Simulation summary

Within HSE06 hybrid DFT, bradaczekite (NaCu4(AsO4)3) is found to have a calculated Eg of 3.85 eV.

α-LiSiON was studied in HSE06 hybrid DFT, where its calculated Eg equals 7.14 eV.

Al2UO6 in C2/m was studied in HSE06 hybrid DFT, where its calculated Eg equals 3.17 eV.

Ti(HAsO4)2·H2O in P21/c was studied in HSE06 hybrid DFT, where its calculated Eg equals 4.98 eV.

Within HSE06 hybrid DFT, AsAl3N2P2 in P3m1 is found to have a calculated Eg of 0.00 eV.

SrMg30TiO32 in P4/mmm was studied in r²SCAN+U, where its calculated Eg equals 1.41 eV.

Within HSE06 hybrid DFT, a chemically disordered alloy of YDyO3 in Ia-3 (remark: 4f levels left out) is found to have a calculated Eg of 5.57 eV.

Within r2SCAN meta-GGA, Cu2CdSiSeTe3 in Cm is found to have a calculated Eg of 0.66 eV.

Within AM05, HfZrMoCu in F-43m (on the lattice of HfZrMoIr) is found to have a calculated Eg of 0.00 eV.

BaNb2V2O11 in R-3m was studied in GW (G0W0@r²SCAN), where its calculated Eg equals 3.91 eV.

Cd2Sn2Sb3As in C2 was studied in HSE06 hybrid DFT, where its calculated Eg equals 0.15 eV.

Within LC-ωPBE, CuAlTe2 in I-42d (on the r2SCAN+rVV10 structure) is found to have a calculated Eg of 6.50 eV. Measurements on CuAlTe2 (I-42d) find a band gap of 2.06 eV (approximate).

Ba2LaGaTe5 in Cmc21 was studied in HSE06 hybrid DFT, where its calculated Eg equals 1.02 eV.

NaInAs2 in P-421m was studied in r²SCAN+rVV10, where its calculated Eg equals 0.64 eV.

β-PrZnPO in R-3m was studied in r2SCAN meta-GGA (remark: 4f levels left out), where its calculated Eg equals 1.50 eV.

SrMoON2 in P1 was studied in GW (G0W0@r²SCAN), where its calculated Eg equals 1.84 eV.

A (101) slab of Ru2IrSi3 in P4/mmm (11.2 Å film) was studied in DFT (PBEsol), where its calculated Eg equals 0.00 eV.

Within HSE06 hybrid DFT, EuMgSi in Pnma is found to have a calculated Eg of 0.00 eV.

Within CAM-B3LYP, TlBiS2 in R-3m (on the r2SCAN+rVV10 structure) is found to have a calculated Eg of 3.10 eV. Measurements on TlBiS2 (R-3m) find a band gap of 0.4 eV.

Within r²SCAN+rVV10, RbPt2S3 in P-3m1 is found to have a calculated Eg of 1.53 eV.

Within WC, MoPtNi2 in I4/mmm is found to have a calculated Eg of 0.00 eV.

Hf2OBr5 in I4/mmm was studied in r2SCAN meta-GGA, where its calculated Eg equals 0.00 eV.

In3Te4 in R-3m was studied in HISS, where its calculated Eg equals 0.00 eV.

Within HSE06 hybrid DFT, Hg2UF6 in P-31m is found to have a calculated Eg of 0.00 eV.

Within HSE06 hybrid DFT, HfVF6 in Fm-3m is found to have a calculated Eg of 3.85 eV.

C12H9FOS2 in P21 was studied in HSE06 hybrid DFT, where its calculated Eg equals 3.13 eV.

HfZr2RhAu2Al3 in Amm2 was studied in r2SCAN meta-GGA, where its calculated Eg equals 0.00 eV.

Within DD-r²SCANH, CsCl-type CsBr in Pm-3m (-0.8% biaxial strain in the (110) plane) is found to have a calculated Eg of 7.13 eV. In the lab, unstrained CsBr (CsCl type, Pm-3m) shows a band gap of 7.3 eV (mostly low-temperature values).

NaBeSb in P4/nmm (on the lattice of NaBeAs) was studied in PBE0, where its calculated Eg equals 1.58 eV.

alpha-Fe2O3 was studied in r²SCAN+rVV10, where its calculated Eg equals 1.50 eV. When it is measured, the band gap is 2.1 eV (hematite, n-type).

Within r2SCAN meta-GGA, Y3ZnS2 in Immm is found to have a calculated Eg of 0.00 eV.

Within MS-PBEl, HoPo in I4/mmm (+3% biaxial strain in the (001) plane) is found to have a calculated Eg of 0.00 eV.